Crystal  Space group  System  Method  Result  lab value
orthorhombic KLiCu2Cl4(001) slab  I222  film 8.0 angstroms in thickness  r²SCAN  surface ionization energy 5.45 eV  -
orthorhombic tellurium dioxide (TeO2)  P212121  -  rev-vdW-DF2  ΔEf -1.10 eV per atom  TeO2 (P41212): formation enthalpy -77.1 kcal/mol (298 K)
trigonal Li3NpAs2  P-3m1  -  r²SCAN  electronic density of states N(EF) with SO coupling 0.08 per eV per atom  -
Sr2ZnMoO6  I4/m  Zn on Sr's site, in the growth that favours it most  r2SCAN with HSE06 band edges  midgap formation energy 2.48 eV  -